{"formula": "Cu2Mn3O8", "sg": "C2/m", "xc": "r2SCAN+U", "ratio of bulk to shear moduli (K/G)": 2.14, "longitudinal speed of sound [km s⁻¹]": 6.96, "v_t [km s⁻¹]": 3.73, "mean sound speed [km s⁻¹]": 4.17, "Debye temperature θ_D [K]": 575, "κ_min [W/(m·K)]": 1.7}
{"formula": "TiPdNiGa", "sg": "F-43m", "xc": "HSE06", "remark": "doubtful: it includes the strain energy of another functional's geometry", "ΔE_f [eV/atom]": -0.65}
{"formula": "Cs2CaMnCl6", "sg": "Fm-3m", "xc": "r2SCAN+U+rVV10", "electron density-of-states effective mass [m_0]": 6.8, "effective density of states for electrons at T = 300 K [cm⁻³]": 4.4e+20, "E(next same-spin CB) − E(lowest CB) [eV]": 0.00, "hole eff. mass [m_0]": 12, "density-of-states mass m_d* for holes [m_0]": 17, "300 K effective density of valence-band states N_V [cm⁻³]": 1.7e+21}
{"formula": "a-(HfO2)0.75(SiO2)0.17(ZrO2)0.08", "xc": "r2SCAN", "remark": "a learned potential made the glass", "static dielectric constant": 16.449}
{"formula": "MnRh4Ga5", "sg": "P4/mmm", "xc": "r2SCAN", "avg. Bader vol. (Mn) [Å³]": 12.8, "avg. Bader vol. (Rh) [Å³]": 16.3, "avg. Bader vol. (Ga) [Å³]": 11.7}
{"formula": "SrLaPt8B2", "sg": "P6/mmm", "xc": "r2SCAN", "abs(C_Q) for La [MHz]": 82.2, "highest nuclear quadrupole resonance frequency of lanthanum [MHz]": 17.6, "quadrupole asymmetry parameter for boron": 0.00}
{"formula": "F-43m AlP(100) on I-42d ZnGeP2(100), fit 3", "xc": "HSE06", "remark": "not checked against measurements", "ΔE_v (AlP relative to ZnGeP2) [eV]": -0.65, "ΔE_c (AlP relative to ZnGeP2) [eV]": -0.25}
{"formula": "SrMnF5", "sg": "C2/c", "xc": "HSE06", "maximum absolute local magnetic moment on Mn (atomic-sphere integration) [μ_B]": 3.26}
{"formula": "BAs", "case": "Au migration by the interstitial mechanism, zinc-blende, charge +1", "xc": "RPA+ on r2SCAN's orbitals", "remark": "this method missed its lab check", "barrier to long-range migration in 3D [eV]": 0.65}
{"formula": "BaCa3Ge4O12", "sg": "Pm", "case": "biaxial ε_∥ = -3.6%, (100) plane", "xc": "PBEsol", "calculated direct band gap [eV]": 1.772}
{"formula": "In4GeSb2Te", "sg": "I-42m", "xc": "HSE06 + SOC", "equilibrium electron-hole pair density of the undoped crystal at 300 K [cm⁻³]": 8.7e+15, "equilibrium electron-hole pair density of the undoped crystal at 600 K [cm⁻³]": 2.7e+17, "equilibrium electron-hole pair density of the undoped crystal at 900 K [cm⁻³]": 1.2e+18}
{"formula": "gamma′-Ni3Al", "sg": "Pm-3m", "case": "+1.6% biaxial strain in the (001) plane", "xc": "PBEsol", "net spin moment [μB per atom]": 0.17, "experiment": "unstrained Ni3Al (Pm-3m): saturation moment per atom 0.0563 μB (magnetization measurement)"}
{"formula": "Sc6GeC2S3", "sg": "C2/m", "xc": "HSE06", "calculated band gap [eV]": 0.00}
{"formula": "crystalline Ti3ZrC4/alumina interface, with 7 O/nm² at the interface", "xc": "r2SCAN", "remark": "a learned potential made the glass", "separated-electrode WF [eV]": 4.746}
{"formula": "ScGa3N4", "sg": "Cm", "case": "neutral Sc vacancy (V_Sc), in the scandium-rich limit", "xc": "r2SCAN", "formation energy before relaxation [eV]": 9.85, "Δμ_tot [μ_B]": 3}
{"formula": "Si0.7Sr0.3O1.7 on a gallium nitride substrate", "xc": "r2SCAN with hybrid band edges", "remark": "a learned potential made the glass; this method failed a lab check: barrier for electrons", "conduction band offset (Si0.7Sr0.3O1.7 relative to GaN) [eV]": 3.13}